Compound, Space group, Functional, Result
Sn4SiC3, Pmm2, r2SCAN, conventional cell volume 152.0 Å³; number of atoms in the cell 8; volume per atom 19.00 Å³
WC-type tantalum monoarsenide, -, r2SCAN+rVV10, cell volume (Z = 1) 34.40 Å³